DFT results

* Nb2Co2Mn2O9 (P1): PBE+U calculated band gap on the k-point mesh, which may exceed the true gap (0 if below 0.1 eV) 1.99 eV
* t-HfO2 (001) on a cubic Mg3NF3 (100) substrate: r2SCAN+rVV10 work of interfacial separation 1.02 J/m^2, shortest distance across the interface 2.00 Å, interface dipole (ID) 0.77 eV